Computed values

Within DFT-HSE06, zinc-blende CdTe in F-43m is found to have a unit cell volume (Z = 4) of 284.0 Å³ and a volume per atom of 35.50 Å³.